DFT (r2SCAN) predicts that Ba2ScHfO6 (Fm-3m) has a cell volume V (Z = 4) of 584.8 Å³.